Calculated properties

Formula  Space group  Method  Remark  Result
Na3LiNiRuO6  C2  r2SCAN+U  -  unit cell volume (24 atoms) 245.0 Å³
Rb$_{3}$Pd$_{2}$O$_{6}$  R$\bar{3}$  r2SCAN meta-GGA  -  unit cell volume (hexagonal axes, Z = 6) 1175 Å³
phenakite-type Li$_{2}$MoO$_{4}$  -  DFT-LDA  -  conventional cell volume (hexagonal axes) 1595 Å³; number of atoms in the cell 126
beta-AgAlO$_{2}$  -  HSE06 hybrid DFT  -  cell volume V (Z = 4) 205.5 Å³; volume per atom 12.84 Å³
LaCo2Zn2  I4/mmm  r2SCAN meta-GGA  -  volume of the conventional unit cell (10 atoms) 172.2 Å³; volume per atom 17.22 Å³
Sb2SSeTe  Pm  HSE06+D3  -  volume of the unit cell (10 atoms) 285.9 Å³
SrMg$_{2}$InSi  I4mm  r2SCAN meta-GGA  -  volume of the conventional unit cell (10 atoms) 251.1 Å³; volume per atom 25.11 Å³
C3S2  Cmce  optB86b-vdW  -  volume of the conventional unit cell 412.8 Å³; number of formula units Z 4
CaBe2Ge2-type LaNi$_{2}$As$_{2}$  -  r2SCAN meta-GGA  -  cell volume V 170.3 Å³; number of atoms in the cell 10
K2NiF4-type Ca$_{2}$GeO$_{4}$  I4/mmm  rigid-ion Morse (force field)  -  cell volume (Z = 2) 164.3 Å³
Ni4LiCu  P2/m  HISS  doubtful  conventional cell volume 70.13 Å³; number of formula units Z 1; volume per atom 11.69 Å³
LiBe$_{2}$F$_{5}$  P2$_{1}$  r2SCAN+rVV10  -  conventional cell volume 168.6 Å³; number of atoms in the cell 16; volume per atom 10.54 Å³
PbTa$_{2}$O$_{6}$  C2/c  HSE06 hybrid DFT  -  cell volume V 475.9 Å³; number of atoms in the cell 36
Y$_{6}$Pd$_{2}$Li$_{3}$Ag  I4mm  DFT (PBEsol)  -  unit-cell volume 549.6 Å³; number of atoms in the cell 24; volume per atom 22.90 Å³
Lu$_{2}$IBr$_{5}$  C2  r2SCAN meta-GGA  -  unit cell volume 1534 Å³; number of formula units Z 4; volume per atom 47.94 Å³
GdInGe$_{30}$Te$_{24}$Se$_{8}$  Cm  r2SCAN+rVV10  -  unit cell volume (128 atoms) 3419 Å³; volume per atom 26.71 Å³
GeBiSbSe$_{4}$  R3m  rev-vdW-DF2  -  volume of the unit cell (hexagonal axes) 558.1 Å³; number of atoms in the cell 21; volume per atom 26.58 Å³
MgAl$_{2}$Si$_{2}$  P$\bar{3}$m1  r2SCAN meta-GGA  -  cell volume 95.40 Å³; number of formula units Z 1
cubic GaN  -  DFT-LDA  -  volume of the conventional unit cell (Z = 4) 89.19 Å³
Sc$_{2}$Ru$_{3}$Cu$_{3}$C$_{2}$  P4mm  PET-MAD-S 1.6 (machine-learned potential)  -  volume of the conventional unit cell (10 atoms) 130.8 Å³
CdI$_{2}$  R$\bar{3}$m  rVV10  -  unit-cell volume (hexagonal axes, 45 atoms) 1645 Å³
SnSe2  Fdd2  PET-OMat-S+D3(BJ) (machine-learned potential)  -  volume of the unit cell 2417 Å³; number of formula units Z 24; volume per atom 33.56 Å³
Sn$_{3}$Si  P3m1  GFN1-xTB (tight binding)  -  conventional cell volume 245.4 Å³; number of atoms in the cell 8
La$_{2}$NiZnPb$_{2}$  P3m1  r2SCAN meta-GGA  -  cell volume (Z = 1) 153.6 Å³